Computed values

| Compound | Symmetry | Method | Calculated direct band gap [eV] |
|---|---|---|---|
| monoclinic strontium tantalum fluoride Sr3TaF11 | P21/c, no. 14 | HSE06 | 7.07 |